DFT results

| crystal | space group | theory | result | experiment |
|---|---|---|---|---|
| monoclinic Au1 Br3 Lu2 O2 | P2₁/m, #11 | DFT (r2SCAN) | density 7.82 g/cm³; cohesive energy 5.01 eV/atom | - |
| Ca3CTe | Pm-3m | r²SCAN+rVV10 | density 3.47 g/cm³; cohesive energy 4.08 eV/atom; states at Fermi level 0.111 per eV per atom | - |
| monoclinic O6 Pb1 Sr1 Ta1 Tl1 | P2₁, #4 | DFT (r2SCAN) | density 9.04 g/cm³; energy above competing phases 45 meV/atom; cohesive energy 5.40 eV/atom | - |
| tetragonal magnesium thioaluminate (MgAl₂S₄) | I4̄, #82 | DFT (PBE) | density 2.17 g/cm³; energy above competing phases 6 meV/atom; cohesive energy 4.14 eV/atom | - |
| hexagonal Co1 Dy3 Ga1 S7 | P6₃, #173 | DFT (r2SCAN) | density 5.72 g/cm³; energy above competing phases 28 meV/atom | - |
| tetragonal Pt1 Si1 Sm1 | I4₁md, #109 | DFT (r2SCAN) | density 9.96 g/cm³; energy above competing phases -58 meV/atom; states at Fermi level 0.62 per eV per atom | - |
| rhombohedral Cr1 Lu1 O7 V1 | R3, #146 | r²SCAN+U | density 3.30 g/cm³; energy above competing phases 39 meV/atom | - |
| orthorhombic calcium titanosilicate (CaTiSiO₅) | Cmme, #67 | DFT (r2SCAN) | density 3.05 g/cm³; energy above competing phases 94 meV/atom; cohesive energy 6.43 eV/atom | CaTiSiO5 (sphene): density 3.5 g/cm³ |
| Y3Sc3ReTe2 | P-62m | DFT (PBE) | density 6.23 g/cm³; energy above competing phases -46 meV/atom; cohesive energy 4.89 eV/atom; states at Fermi level 0.78 per eV per atom | - |
| monoclinic Ba1 K1 Mn1 O3 | P2₁/m, #11 | r²SCAN+U | density 4.29 g/cm³ | - |
| tetragonal Ba1 H4 O4 Pd1 | I4cm, #108 | r²SCAN+rVV10 | density 4.50 g/cm³; energy above competing phases 48 meV/atom; cohesive energy 4.14 eV/atom | - |
| orthorhombic potassium isocyanate (KOCN) | Amm2, #38 | DFT (PBEsol) | density 1.74 g/cm³ | - |